We ran PBEsol on SrPb3TiVO8 (space group Amm2) (remark: another spin order may be lower) and found that its net moment per formula unit is 0.81 μB.
When magnesium silicide (space group #62) is calculated with r2SCAN, the total magnetic moment per formula unit is 0.00 μB.
When MoCu₂I₆ (space group #148) is calculated with SOGGA (remark: another spin order may be lower), the net magnetisation per formula unit is 2.02 Bohr magnetons.
We ran r2SCAN on Ta2ZnGa2Al3 (space group P-4m2) and found that its total spin moment is 0.00 μB/formula unit.
We ran r2SCAN+rVV10 on CdSr₃O₄ (space group #221) and found that its net moment is 0.00 μB/formula unit.
We ran PBE+U on Cu₁₀EuP₄ (space group #12) (remark: another spin order may be lower) and found that its net moment per formula unit is 6.98 μB.
We ran r2SCAN on AlTi2N3 (space group I4/mmm) and found that its net magnetisation per formula unit is 0.00 Bohr magnetons.
When BiFePbO5 (space group C2/m) is calculated with r2SCAN, the magnetic moment per formula unit is 0.00 μB.